{"compound": "Y₈Si₃SeS₄", "space_group": "R-3m, #166", "method": "r2SCAN", "formation enthalpy [eV per atom]": -1.77}
{"compound": "La₃Ni₂PtZn₃", "space_group": "P-62m, #189", "method": "r2SCAN", "formation enthalpy [eV per atom]": -0.53}
{"compound": "La₂NiSiI₂", "space_group": "P3m1, #156", "method": "r²SCAN+rVV10", "formation enthalpy [eV per atom]": -1.28}
{"compound": "In2TeSSe", "space_group": "Cc", "method": "LAK", "remark": "doubtful: it includes the strain energy of another functional's geometry", "formation enthalpy [eV per atom]": -0.65}
{"compound": "Cs₆Ho₂₁S₃₄Cl", "space_group": "C2/m, #12", "method": "r²SCAN+rVV10", "formation enthalpy [eV per atom]": -2.37}
{"compound": "Hf₃TiO₈", "space_group": "P-43m, #215", "method": "r2SCAN", "formation enthalpy [eV per atom]": -3.75}
{"compound": "BaAgBi", "space_group": "P6₃/mmc, #194", "method": "r²SCAN+rVV10", "formation enthalpy [eV per atom]": -0.79}
{"compound": "In₃UBr₇", "space_group": "P1, #1", "method": "r²SCAN+U", "formation enthalpy [eV per atom]": -1.13}